Calculations on orthorhombic RuTiO4 (space group Cmmm) with rVV10 (remark: other calculations of this phase find no net moment) yield a net moment per formula unit of 1.38 μB.
Calculations on Fe2PtCu (space group Pmmn) with r2SCAN yield a net moment per formula unit of 6.4 μB.
With r2SCAN, we obtain for hexagonal Li3Ge (space group P63/mmc) a net moment per formula unit of 0.00 μB.
Calculations on Ir2CuB (space group Cmcm) with r2SCAN yield a net moment per formula unit of 0.00 μB.
With PBE, we obtain for monoclinic Mo5Ti5Ge2B4 (space group Cm) a net moment per formula unit of 0.00 μB.
Calculations on rhombohedral Ge3SiTe6 (space group R3) with r²SCAN+rVV10 yield a net moment per formula unit of 0.00 μB.
With r2SCAN, we obtain for tetragonal Al2FeTa (space group P4/nmm) a net moment per formula unit of 0.00 μB.
With r2SCAN, we obtain for tetragonal Rh6Co5Si (space group P4/mmm) a net moment per formula unit of 15.67 μB.
With WC, we obtain for CsGdO2 (space group P63/mmc) (remark: other calculations of this phase find no net moment) a net moment per formula unit of 7.0 μB.
With r2SCAN, we obtain for tetragonal Tl4SiO4 (thallium orthosilicate) (space group I-4) a net moment per formula unit of 0.00 μB.
With HSE06, we obtain for rhombohedral Zn25CdOS25 (space group R3) a net moment per formula unit of 0.00 μB.
Calculations on monoclinic GaCuGeSiP4 (space group Pc) with SCAN yield a net moment per formula unit of 0.00 μB.